crystal	symmetry	method	result
La₂Ir₃AgSn₄	P-4m2, tetragonal	DFT (r2SCAN)	mean Bader effective charge QB of La 1.63 e; mean Bader effective charge QB of Ir -1.45 e; mean Bader effective charge QB of Ag -0.34 e; mean Bader effective charge QB of Sn 0.36 e
MnSe₂	Cmce, orthorhombic	r²SCAN+rVV10	mean Bader effective charge QB of Mn 1.15 e; mean Bader effective charge QB of Se -0.58 e